{"formula": "tetragonal BaAl2 intermetallic", "sg": "P4/nmm", "xc": "DFT (r2SCAN)", "remark": "metallic, and in good metals electrons carry most of the heat", "ratio of bulk to shear moduli (K/G)": 1.35, "P-wave velocity V_P [km/s]": 3.79, "S-wave velocity V_S [km/s]": 2.31, "average speed of sound [km/s]": 2.55, "Θ_D [K]": 247, "lower limit of lattice thermal conductivity [W/m·K]": 0.49}
{"formula": "orthorhombic CrFe5Al6 intermetallic", "sg": "Cmmm", "xc": "DFT (r2SCAN)", "remark": "metallic, and in good metals electrons carry most of the heat", "ratio of bulk to shear moduli (K/G)": 1.88, "P-wave velocity V_P [km/s]": 6.25, "S-wave velocity V_S [km/s]": 3.48, "average speed of sound [km/s]": 3.88, "Θ_D [K]": 491, "lower limit of lattice thermal conductivity [W/m·K]": 1.3}
{"formula": "rhombohedral thallium lanthanum selenide (TlLaSe2)", "sg": "R-3m", "xc": "r2SCAN+rVV10", "ratio of bulk to shear moduli (K/G)": 1.91, "P-wave velocity V_P [km/s]": 3.26, "S-wave velocity V_S [km/s]": 1.81, "average speed of sound [km/s]": 2.02, "Θ_D [K]": 190, "lower limit of lattice thermal conductivity [W/m·K]": 0.38}
{"formula": "double perovskite InO6SbSr2", "xc": "DFT (r2SCAN)", "ratio of bulk to shear moduli (K/G)": 2.02, "P-wave velocity V_P [km/s]": 6.35, "S-wave velocity V_S [km/s]": 3.47, "average speed of sound [km/s]": 3.87, "Θ_D [K]": 485, "lower limit of lattice thermal conductivity [W/m·K]": 1.3}